r²SCAN predicts that tetragonal Mg₃As₂ in P4₂/nmc, no. 137 has a volume of the conventional unit cell of 948.0 Å³ and a number of atoms in the cell of 40.
PBE+D3(BJ) gives monoclinic AgP₂SbSe₆ in C2, no. 5 a volume of the conventional unit cell of 499.9 Å³, a number of atoms in the cell of 20 and a volume per atom of 25.00 Å³.
r²SCAN+U gives orthorhombic HfNi₂O₄ in Pnma, no. 62 a volume of the conventional unit cell (Z = 4) of 280.8 Å³ and a volume per atom of 10.03 Å³.
BEEF-vdW gives triclinic WMoO₆ in P-1, no. 2 a volume of the conventional unit cell (16 atoms) of 225.1 Å³.
r²SCAN+D3(BJ) predicts that Al4In2Ga2Te3Se5 in Pm has a volume of the conventional unit cell (16 atoms) of 452.9 Å³ and a volume per atom of 28.31 Å³.
r²SCAN+rVV10 gives trigonal Ti₂Nb₃Se₇Te₃ in P3m1, no. 156 a volume of the conventional unit cell (15 atoms) of 355.2 Å³.
RPBE gives monoclinic NbInSr₂O₆ in P2₁/c, no. 14 a volume of the conventional unit cell of 283.2 Å³ and a number of atoms in the cell of 20.
r²SCAN gives PON in P-4 a volume of the conventional unit cell (Z = 4) of 150.0 Å³ and a volume per atom of 12.50 Å³.
HSE06 predicts that rhombohedral Sn₂Ru₃Nb₂ in R3m, no. 160 has a volume of the conventional unit cell (hexagonal axes, Z = 3) of 361.7 Å³ and a volume per atom of 17.22 Å³.
r²SCAN+rVV10 predicts that tetragonal Al₂Co₅Te₃ in P4/mmm, no. 123 has a volume of the conventional unit cell (Z = 1) of 182.1 Å³.
PET-OMat-S (machine-learned potential) gives trigonal Cu₂YAs₂ in P-3m1, no. 164 a volume of the conventional unit cell (Z = 1) of 94.00 Å³.
PET-OMat-S+D3(BJ) (machine-learned potential) gives orthorhombic SrBaSi in Pnma, no. 62 a volume of the conventional unit cell of 416.0 Å³ and a number of formula units Z of 4.